Formula & Symmetry & Theory & 450 nm reflectance [%] & 550 nm reflectance [%] & 633 nm reflectance [%] & 650 nm reflectance [%] \\
\hline
Ti$_{6}$RhSn$_{2}$ & P$\bar{6}$2m, No. 189 & r²SCAN & 48 & 50 & 54 & 54 \\
FeRu$_{2}$Al$_{3}$ & P4/mmm, No. 123 & r²SCAN & 46 & 50 & 50 & 50 \\